DFT results

With r2SCAN+rVV10, we obtain for C14H10CuN4O6S2 (P-1) an energy separation to the next valence band of the same spin of 0.20 eV.
With r2SCAN+U, we obtain for CrVO4-type TiPO4 (Cmcm) an energy separation to the next valence band of the same spin of 2.26 eV.
Calculations on C24H22CuN4O10S2 (P-1) with r2SCAN+rVV10 yield an energy separation to the next valence band of the same spin of 0.30 eV and an absolute energy difference between the majority- and minority-spin VBMs of 0.32 eV.
Calculations on CrNb3(PO4)6 (R3) with r2SCAN+U yield an energy separation to the next valence band of the same spin of 0.00 eV and an absolute energy difference between the majority- and minority-spin VBMs of 0.80 eV.
With r2SCAN+rVV10, we obtain for C$_{12}$H$_{14}$Br$_{2}$CuN$_{2}$ (#14) an energy separation to the next valence band of the same spin of 0.00 eV.
Calculations on CaMnGe2O6 (C2/c) with r2SCAN+U yield an energy separation to the next valence band of the same spin of 0.06 eV.
With r2SCAN, we obtain for SnNb(PO4)2 (C2/m) an energy separation to the next valence band of the same spin of 2.14 eV.
With r2SCAN+U, we obtain for CsFeAsF$_{6}$ (#5) an energy separation to the next valence band of the same spin of 1.81 eV and an absolute energy difference between the majority- and minority-spin VBMs of 1.36 eV.